Computed values

amorphous La2Hf2O7, Ta on Hf's site, mean over sites by HSE06 (remark: this method failed its lab check; a learned potential made the glass) => (+/0) CTL above the VBM 4.42 eV, (+/0) CTL below the CBM 0.91 eV, (0/-) CTL above the VBM 4.41 eV, (0/-) CTL below the CBM 0.92 eV, (+/-) CTL above the VBM 4.41 eV, (+/-) CTL below the CBM 0.92 eV
Sr4SbAsO (I4mm), As on O's site by r2SCAN+rVV10 with HSE06 band edges => (2+/+) CTL above the VBM 0.12 eV, (2+/+) CTL below the CBM 1.62 eV, (+/0) CTL above the VBM 0.47 eV, (+/0) CTL below the CBM 1.27 eV, (0/-) CTL above the VBM 1.55 eV
CaAc4Se7 (Cm, no. 8) by r2SCAN+rVV10 => average Ca Bader charge 1.51 e, average Ac Bader charge 2.01 e, average Se Bader charge -1.36 e
TaAgAl (I4mm, no. 107), using the TaPtAl cell parameters by PBEsol => basal-plane resistivity scaling figure of merit (ρ_0λ) 11.40 10⁻¹⁶ Ω m², ρλ along the c-axis 25.36 10⁻¹⁶ Ω m²
CrCl3 (C2/m) by r2SCAN+SOC => μ₀M_spin 0.39 T; vs experimental value: CrCl3 (phase not stated): saturation magnetisation = 0.388 T (1.5 K)
Bi2NiPtO6 (R3, no. 146) by r2SCAN+U => high-frequency edge of the phonon DOS 640 1/cm, maximum ω_LO(Γ) 632 1/cm, mean vibrational frequency 304 1/cm, Debye temperature from the mean phonon frequency 582 K, maximum phonon gap width Δω_max 35 1/cm, zero-point energy correction 56.5 meV atom⁻¹
Ag2Cu2TiS4 (I-42m, no. 121) by r²SCAN => isotropic shear modulus μ (Hill approximation) 22.26 GPa, Hill Young's modulus E_H 59.88 GPa, c11 102.0 GPa, c12 39.98 GPa, c13 50.45 GPa
Pt15AgSi8 (I-4m2, no. 119) by r²SCAN => E_form -0.69 eV per atom